DFT results

Task: estimate the DFT-PBEsol result for TaNbAgCo$_3$ (space group R3m).
Answer: unit cell volume (hexagonal axes) 242.5 Å³ and number of atoms in the cell 18

Q: What does DFT-PBEsol give for K2FCl (space group R-3m)?
A: The cell volume (hexagonal axes, 12 atoms) is 288.4 Å³.

Task: estimate the MACE-MPA-0 (machine-learned potential) result for V$_4$Ni$_4$PbSi$_3$ (space group P-43m).
Answer: volume of the unit cell (Z = 1) 177.3 Å³ and volume per atom 14.78 Å³

Q: What does DFT (LDA) give for PdTeSe (space group Pmn2$_1$)?
A: The conventional cell volume (6 atoms) is 132.5 Å³.

Task: estimate the BEEF-vdW result for TiTaSe (space group P4/nmm).
Answer: conventional cell volume (Z = 2) 115.6 Å³

Task: estimate the DFT (LDA) result for Zr$_2$CN (space group Pmmn).
Answer: unit cell volume (Z = 4) 191.8 Å³

Task: estimate the DFT-r2SCAN result for Ca9In2O12 (space group P-1).
Answer: conventional cell volume (Z = 1) 319.2 Å³

Task: estimate the DFT-PBEsol result for IrCoNi$_2$Si$_4$ (space group Pm).
Answer: volume of the conventional unit cell (Z = 1) 98.94 Å³ and volume per atom 12.37 Å³

Task: estimate the r2SCAN+rVV10 result for AgBi$_2$Te$_4$ (space group P-3m1).
Answer: unit-cell volume 456.4 Å³, number of atoms in the cell 14 and volume per atom 32.60 Å³

Q: What does PET-OMat-S+D3(BJ) (machine-learned potential) give for ZrBr$_4$ (space group P2/c)?
A: The unit cell volume (Z = 2) is 324.4 Å³.

Task: estimate the MACE-MPA-0 (machine-learned potential) result for ordered HgSe$_{0.5}$Te$_{0.5}$ (space group P-4m2).
Answer: unit cell volume (4 atoms) 136.2 Å³

Task: estimate the OFR2 result for Na$_3$NbS$_2$Se$_2$ (space group Fmm2).
Answer: unit cell volume 748.7 Å³, number of formula units Z 4 and volume per atom 23.40 Å³

Task: estimate the DFT-r2SCAN result for CeSn$_4$As$_5$ (space group R-3m).
Answer: unit cell volume (hexagonal axes) 750.0 Å³ and number of formula units Z 3

Q: What does HSE06+D3 give for CuAlSiSe$_4$ (space group I-4)?
A: The unit cell volume is 301.6 Å³, the number of atoms in the cell is 14 and the volume per atom is 21.54 Å³.

Task: estimate the DFT-r2SCAN result for Fe7Ga (space group I4/mmm).
Answer: conventional cell volume (16 atoms) 190.1 Å³

Task: estimate the PET-MAD-S 1.6 (machine-learned potential) result for Ca2ZrHfO6 (space group Fm-3m).
Answer: conventional cell volume 548.1 Å³ and number of atoms in the cell 40